DFT results

compound	symmetry	functional	remark	result
YSc2O4	Pnma	r2SCAN meta-GGA	-	conventional cell volume (Z = 4) 323.7 Å³
ZnCdS2	P3m1	PBE+D3(BJ)	-	conventional cell volume 89.84 Å³; number of formula units Z 1; volume per atom 22.46 Å³
AuTi3	P4/mmm	EAM (force field)	doubtful: it relaxed to a cell whose proportions differ from the given one's by over 8%	conventional cell volume 71.96 Å³; number of formula units Z 1
CdCaO2	P4/mmm	r²SCANh	-	conventional cell volume (Z = 1) 53.08 Å³
Mo2TlKO8	P-3m1	r2SCAN meta-GGA	-	conventional cell volume 221.0 Å³; number of atoms in the cell 12; volume per atom 18.42 Å³
Ni4YSb2	I4/mcm	r2SCAN meta-GGA	-	conventional cell volume (Z = 4) 446.6 Å³
Zr2Se	Pnma	r2SCAN meta-GGA	-	conventional cell volume 727.9 Å³; number of formula units Z 12; volume per atom 20.22 Å³
SbS	P-3m1	rev-vdW-DF2	-	conventional cell volume 304.4 Å³; number of formula units Z 6
V2Gd2O7	P-1	r²SCAN+U	-	conventional cell volume (Z = 2) 285.8 Å³
W5TiTa4	P4/mmm	PET-OMAD-S (machine-learned potential)	-	conventional cell volume 163.3 Å³; number of formula units Z 1
GeSn4S2Te3	I4/mmm	PET-OMat-S (machine-learned potential)	-	conventional cell volume 573.5 Å³; number of atoms in the cell 20
Co4V2Si3Ge	Amm2	r2SCAN meta-GGA	-	conventional cell volume 257.2 Å³; number of atoms in the cell 20; volume per atom 12.86 Å³